With r2SCAN+rVV10, we obtain for SnCs2F4 (#63) a cell volume V of 690.2 Å³ and a number of atoms in the cell of 28.